Simulation summary

Formula, Space group, Theory, Result
LaIrGeN, P4/nmm, r²SCAN, cell volume (Z = 2) 139.8 Å³; volume per atom 17.48 Å³
ScAlN2, P4/mmm, GGA-PBE, unit cell volume 40.68 Å³; number of formula units Z 1
NiPt6Zn2, C2/m, r²SCAN, unit-cell volume (Z = 2) 260.1 Å³
skutterudite NiSb3, -, SevenNet-0 (machine-learned potential), unit cell volume 786.0 Å³; number of atoms in the cell 32
Ta3Ru4Al, Cmmm, GGA-PBEsol, volume of the conventional unit cell 238.0 Å³; number of atoms in the cell 16
Ag2Cu4Al, R3m, GGA-PBEsol, conventional cell volume (hexagonal axes) 284.9 Å³; number of formula units Z 3; volume per atom 13.57 Å³
CaCuSn, Pnma, r²SCAN, unit cell volume (12 atoms) 264.1 Å³; volume per atom 22.01 Å³
Ir6Zn3AlGa2, Cmmm, HSE, unit-cell volume 325.4 Å³; number of formula units Z 2
RuIn3, P42/mnm, r²SCAN, unit cell volume (Z = 4) 360.0 Å³
SrAu3Ga2, C2/m, r²SCAN, unit cell volume 746.6 Å³; number of formula units Z 6
IrGa3, P42/mnm, MACE-MPA-0 (machine-learned potential), volume of the conventional unit cell 288.7 Å³; number of formula units Z 4
TaVRu2, P4/mmm, GGA-PBEsol, unit-cell volume 57.25 Å³; number of atoms in the cell 4